Calculated properties

At the r2SCAN+U level, Ba₃SrMo₄O₁₆ (space group P1, No. 1) shows a net spin moment of 0.00 μB per atom.